Calculated properties

## InW2N5 in P-3
DFT-r2SCAN results
formation energy: -0.31 eV/atom